Computed values

r2SCAN meta-GGA predicts that NaPbPr [Pnma] (remark: 4f moments left out) has a magnetic moment of 0.00 μB/formula unit.
r2SCAN meta-GGA gives Cd$_{2}$Hg$_{3}$ [Fdd2] a magnetic moment of 0.00 μB/formula unit.
rev-vdW-DF2 predicts that HSBr [P21] has a magnetic moment of 0.00 μB/formula unit.
r2SCAN meta-GGA gives Ba$_{2}$GaO$_{3}$ [C2/m] a magnetic moment of 0.00 μB/formula unit.
WC gives Mn2Fe2PdNi5 [Pmmm] (remark: another spin order may be lower) a magnetic moment of 13.86 μB/formula unit.
r2SCAN meta-GGA gives Ag$_{8}$Al$_{8}$S$_{15}$Se [C2] a magnetic moment of 0.00 μB/formula unit.
r2SCAN meta-GGA gives AuGeTh [P3m1] a magnetic moment of 0.00 μB/formula unit.
r2SCAN meta-GGA predicts that zirconium trifluoride [P4/n] has a magnetic moment of 0.00 μB/formula unit.
r2SCAN+rVV10 gives CuF$_{8}$Ta [P2$_{1}$2$_{1}$2] a magnetic moment of 0.00 μB/formula unit.
DFT-LDA predicts that chromium vanadate [Cmmm] has a magnetic moment of 2.93 μB/formula unit.
r2SCAN+rVV10 gives AlHf$_{2}$N$_{3}$ [R3m] a magnetic moment of 0.00 μB/formula unit.
r2SCAN meta-GGA gives Sc2ZrRu3Si3 [Amm2] a magnetic moment of 0.06 μB/formula unit.